Calculated properties

Si5C5H2 in P3m1, gap: HSE06, wavelength: 589, thickness: 500 / r2SCAN with independent particles and HSE06's gap / spread of the onset of absorption between polarisations: 0.18 eV / absorption coefficient at 589 nm: 0.00 per μm / limiting solar efficiency of a film 500 nm thick: 0.0 % / electronic permittivity by independent particles: 5.36 / Abbe number: 33.3